Simulation summary

compound & functional & work of separation (WoS) [J/m2] & shortest interatomic distance across the interface [angstrom] & Φ(Sn) − Φ(Ti$_5$Al$_2$C$_3$) [eV] \\
\hline
Sn(100) [I4$_1$/amd]/Ti$_5$Al$_2$C$_3$(0001) [R-3m] junction, fit 2 & r2SCAN+rVV10 & 3.37 & 2.81 & -0.637 \\